Computed values

r2SCAN+rVV10 predicts that Ta5Ga2As (#140) has a crystal density of 14.22 g/cc, a ΔE vs. competing phases of -5 meV atom⁻¹, a cohesive energy Ec of 6.73 eV per atom and a density of states at the Fermi level of 0.19 per eV per atom.